First-principles data

| Compound | Symmetry | Theory | Remark | Highest Γ-point phonon frequency [1/cm] |
|---|---|---|---|---|
| Zn4SnSe5 | I4/mmm | MACE-MPA-0 (machine-learned potential) | without LO-TO splitting | 172 |
| Na2TiCrS4 | P2/m | PBEsol | doubtful; without LO-TO splitting | 368 |